DFT results

We ran r²SCAN on Al$_3$CoNb$_2$ (space group Cmcm, orthorhombic) and found that its average formation energy E$_f$ for a vacancy set is 2.51 eV.
When Al$_2$Zn (space group P$\bar{3}$m1, trigonal) is calculated with r²SCAN, the average formation energy E$_f$ for a vacancy set is 0.57 eV.
We ran r²SCAN on Pd$_2$Fe$_3$ (space group I4/mmm, tetragonal) and found that its average formation energy E$_f$ for a vacancy set is 1.50 eV.
We ran r²SCAN on GdHg5 (space group P-62m) and found that its average formation energy E$_f$ for a vacancy set is 0.24 eV.
We ran r²SCAN on LaGaAl3 (space group I4mm) and found that its average formation energy E$_f$ for a vacancy set is 0.71 eV.
We ran r²SCAN on AlMnZr (space group Cmcm, orthorhombic) and found that its average formation energy E$_f$ for a vacancy set is 2.38 eV.
When Ta3Ge (space group P42/n) is calculated with r²SCAN, the average formation energy E$_f$ for a vacancy set is 2.45 eV.
We ran r²SCAN on Y$_2$Ge$_3$ (space group Immm, orthorhombic) and found that its average formation energy E$_f$ for a vacancy set is 1.40 eV.